Simulation summary

According to DFT (PBEsol), rhombohedral Mg₂SrP₂O₈ (R3̄, No. 148) has a wavenumber of the lowest-lying optical phonon at the Brillouin zone centre (negative if imaginary) of 73.84 1/cm, a mean electronic dielectric constant ε∞ of 2.929, a n∞ (orientational average) of 1.711 and a signed birefringence (nε − nω) of -0.002. According to DFT (PBEsol), hexagonal Nb₄B₂SnO (P6̄m2, No. 187) has a wavenumber of the lowest-lying optical phonon at the Brillouin zone centre (negative if imaginary) of 62.12 1/cm. According to r2SCAN meta-GGA, cubic ordered Mg₀.₇₅Cd₀.₂₅S (P4̄3m, No. 215) (-1.5% [001] uniaxial strain) has a wavenumber of the lowest-lying optical phonon at the Brillouin zone centre (negative if imaginary) of 82.46 1/cm, a κl,avg (300 K) of 12.34 W/m·K, a κ_lat ⊥ c at 300 K of 12.37 W/m·K, a c-axis lattice thermal conductivity at 300 K of 12.29 W/m·K and an orientation-averaged phonon thermal conductivity at 300 K for isotopically pure material of 12.78 W/m·K. According to HSE06 hybrid DFT, orthorhombic SrSnO₃ (strontium stannate) (Cmcm, No. 63) has a wavenumber of the lowest-lying optical phonon at the Brillouin zone centre (negative if imaginary) of 92.94 1/cm. At the r2SCAN meta-GGA level, tetragonal ordered ZrSiTe₀.₅Se₀.₅ (P4mm, No. 99) shows a wavenumber of the lowest-lying optical phonon at the Brillouin zone centre (negative if imaginary) of 83.57 1/cm. According to r2SCAN meta-GGA, tetragonal ordered Sc₀.₅Ga₀.₂₅Al₀.₂₅N (P4/mmm, No. 123) (at p = 3 GPa) has a wavenumber of the lowest-lying optical phonon at the Brillouin zone centre (negative if imaginary) of 117.1 1/cm. According to HSE06 hybrid DFT, Pb2Sn2HgS5 (Cm) (+1.5% biaxial strain in the (010) plane, other dimensions held) has a wavenumber of the lowest-lying optical phonon at the Brillouin zone centre (negative if imaginary) of 22.85 1/cm. At the DFT-LDA level, rhombohedral TaSe₂H (R3m, No. 160) shows a wavenumber of the lowest-lying optical phonon at the Brillouin zone centre (negative if imaginary) of 158.2 1/cm, a mean electronic dielectric constant ε∞ of 11.06 and a n∞ (orientational average) of 3.326. At the rigid-ion Morse (force field) level, orthorhombic barium nickel oxide (BaNiO₂) (Cmcm, No. 63) (remark: doubtful: it relaxed to a cell whose proportions differ from the given one's by over 8%) shows a wavenumber of the lowest-lying optical phonon at the Brillouin zone centre (negative if imaginary) of 52.64 1/cm. According to r2SCAN+rVV10, triclinic C₁₀HgMn₂O₁₀ (P1̄, No. 2) ((010) in-plane biaxial strain of +3%) has a wavenumber of the lowest-lying optical phonon at the Brillouin zone centre (negative if imaginary) of 45.83 1/cm. At the DFT (PBEsol) level, hexagonal calcium tantalum oxide (Ca₄Ta₂O₉) (P6₃/m, No. 176) shows a wavenumber of the lowest-lying optical phonon at the Brillouin zone centre (negative if imaginary) of -81.39 1/cm, a mean electronic dielectric constant ε∞ of 3.788, a n∞ (orientational average) of 1.946 and a signed birefringence (nε − nω) of -0.133. At the HSE06 hybrid DFT level, SrCu4P2 (R-3m) shows a wavenumber of the lowest-lying optical phonon at the Brillouin zone centre (negative if imaginary) of 72.30 1/cm. At the DFT (PBEsol) level, CaZn3Te4 (P-4m2) shows a wavenumber of the lowest-lying optical phonon at the Brillouin zone centre (negative if imaginary) of 21.58 1/cm. According to DFT (PBEsol), tetragonal Ir₂LaB₂N (I4/mmm, No. 139) (-0.8% [001] uniaxial strain) has a wavenumber of the lowest-lying optical phonon at the Brillouin zone centre (negative if imaginary) of 105.5 1/cm. According to DFT (PBEsol), monoclinic Y₄Te₃S₄ (C2/m, No. 12) (+2.4% [100]/[010] shear strain) has a wavenumber of the lowest-lying optical phonon at the Brillouin zone centre (negative if imaginary) of -32.62 1/cm, a mean electronic dielectric constant ε∞ of 9.171 and a n∞ (orientational average) of 3.028. At the PBEsol+D3 level, β-gallium(II) sulfide (P6₃/mmc, No. 194) (+3.38% [11̄00]/[112̄0] shear strain) shows a wavenumber of the lowest-lying optical phonon at the Brillouin zone centre (negative if imaginary) of 26.55 1/cm.